DFT results

At the r²SCAN level, AgGa3Al in P63mc shows a ρ × λ (worst axis) of 8.46 ×10⁻¹⁶ Ω m².
According to r²SCAN, La2NiPdGe4 in Amm2 has a ρ × λ (worst axis) of 32.7 ×10⁻¹⁶ Ω m².
At the r²SCAN level, Y4RuIr3 in I4/mmm, no. 139 shows a ρ × λ (worst axis) of 17.3 ×10⁻¹⁶ Ω m².
At the r²SCAN level, Cu5Si2Se7 in C2, no. 5 shows a ρ × λ (worst axis) of 60.9 ×10⁻¹⁶ Ω m².
At the r²SCAN level, Ti6V2Mo in P-1, no. 2 shows a ρ × λ (worst axis) of 27.8 ×10⁻¹⁶ Ω m².
According to r²SCAN, MgZn6Ga6 in Immm has a ρ × λ (worst axis) of 14.4 ×10⁻¹⁶ Ω m².
According to r²SCAN, Ni3Zn22 in C2/m, no. 12 has a ρ × λ (worst axis) of 17.4 ×10⁻¹⁶ Ω m².
According to r²SCAN, SrNi2Rh in R-3m, no. 166 has a ρ × λ (worst axis) of 101 ×10⁻¹⁶ Ω m² and a transport spin polarisation of 55 %.
According to r²SCAN, FeNiPt2 in P4/mmm, no. 123 has a ρ × λ (worst axis) of 12.0 ×10⁻¹⁶ Ω m² and a transport spin polarisation of 36 %.
According to r²SCAN, Y2Rh3Ga9 in Cmcm, no. 63 has a ρ × λ (worst axis) of 39.0 ×10⁻¹⁶ Ω m².
At the r²SCAN level, Ca3MgIn3 in C2/m, no. 12 shows a ρ × λ (worst axis) of 36.0 ×10⁻¹⁶ Ω m².
At the r²SCAN level, La2CuGe3 in Fmmm shows a ρ × λ (worst axis) of 37.1 ×10⁻¹⁶ Ω m².
According to r²SCAN, MgZnSi in Pnma, no. 62 has a ρ × λ (worst axis) of 34.6 ×10⁻¹⁶ Ω m².
At the r²SCAN+rVV10 level, Y4AgTe2Se in P2/m shows a ρ × λ (worst axis) of 36.3 ×10⁻¹⁶ Ω m².
According to r²SCAN, CaAu3In2 in P6/mmm, no. 191 has a ρ × λ (worst axis) of 20.5 ×10⁻¹⁶ Ω m².
At the r²SCAN level, CeSnOS2 in P4/nmm shows a ρ × λ (worst axis) of 226 ×10⁻¹⁶ Ω m² and a transport spin polarisation of -54 %.